Computed values

Task: estimate the r²SCAN result for Tb$_2$Ti$_2$O$_7$ [Fd-3m].
Answer: unit cell volume (Z = 8) 1036 Å³

Q: What does GGA-PBEsol give for PbCd4Se5 [Imm2]?
A: The unit cell volume is 599.5 Å³ and the number of formula units Z is 2.

Q: What does PET-OMat-S (machine-learned potential) give for Ti$_8$Al$_4$CN$_3$ [P-3m1]?
A: The unit cell volume is 215.3 Å³ and the number of formula units Z is 1.

Q: What does rev-vdW-DF2 give for Pt$_3$SSe$_2$Te$_3$ [P3m1]?
A: The unit cell volume (9 atoms) is 209.3 Å³ and the volume per atom is 23.26 Å³.